Computed values

compound	space group	case	method	remark	result
LaSi₃As₅	P2₁	-	r2SCAN+rVV10	-	formation energy from the elements -0.45 eV atom⁻¹
LaTiPt₂Zn	I4̄m2	(100) biaxial strain, ε = +0.75%	DFT-r2SCAN	-	lowest zone-center optical phonon frequency (negative if imaginary) 75.84 cm⁻¹
AuInHfO₅	R3m	-	DFT-r2SCAN	-	volume 12.4 Å³ per atom
C-type Y₂O₃	-	Zn_Y center	DFT-HSE06	some electrons of Zn_Y(-3) may be the host's own; shallow levels aren't counted	lowest stable charge state q_min -3 e